DFT results

r2SCAN gives tetragonal Nb3Ba2FrO10 in P4/mmm, No. 123 (remark: has imaginary modes) a most imaginary phonon frequency of -48 cm⁻¹ and a frequency of the highest phonon mode of 949 cm⁻¹.
r2SCAN gives Ce3Pr2NdN6 in C2/m a number of electrons in occupied 5d states per Nd atom of 1.6, a DOS-weighted average of E − EF over occupied Nd 5d states of -2.59 eV, a number of electrons in occupied 2p states per N atom of 4.0 and a DOS-weighted average of E − EF over occupied N 2p states of -2.72 eV.
r2SCAN predicts that tetragonal AlPt4Pd4 in I4/mmm, No. 139 has a C11 of 338 GPa, a C12 of 139 GPa, a C13 of 190 GPa, a C33 of 267 GPa, a C44 of 80.1 GPa and a C66 of 33.6 GPa.
r2SCAN gives tetragonal Bi2InZr4 in I-42d, No. 122 a CIELAB lightness L* of 73, a colour parameter a* of 2, a colour coordinate b* of 1 and a CIELAB chroma C* of 2.
r2SCAN predicts that monoclinic Cu2Pd in C2/m, No. 12 has an interband ε2 at 3 eV of 10 and an interband ε2 at 5 eV of 5.8.
r2SCAN predicts that TiIrZn2 in Pmmn has a shear elastic modulus of 67.6 GPa, a Young's modulus (Y) of 179 GPa, a Poisson ratio (ν) of 0.32, a theoretical density of 10.8 g cm⁻³, an inverse volume compressibility of 166 GPa and a Ranganathan–Ostoja-Starzewski anisotropy index of 0.28.
DD-r²SCANH with spin-orbit coupling predicts that trigonal CdMg2O3 in P-3m1, No. 164 has a lowest direct band-to-band transition energy minus band gap in DD-r2SCANH of 0.17 eV.
r2SCAN gives monoclinic Sn2Ir2La in P21/m, No. 11 an average atomic basin volume of lanthanum from Bader analysis of 22.1 Å³, an average atomic basin volume of iridium from Bader analysis of 24.9 Å³ and an average atomic basin volume of tin from Bader analysis of 19.7 Å³.